Compound; Symmetry; Functional; Result
Mg2ZnCdPt2O8; Imm2; PBE0; lowest optical phonon at the zone centre (negative if imaginary) 116.2 cm⁻¹
Al2In3P4Sb; Imm2; r²SCAN; "lowest optical phonon at the zone centre (negative if imaginary) 45.57 cm⁻¹; mean lattice thermal conductivity at 300 K 19.36 W/(m K); mean lattice thermal conductivity at 300 K with a single isotope of each element 19.46 W/(m K)"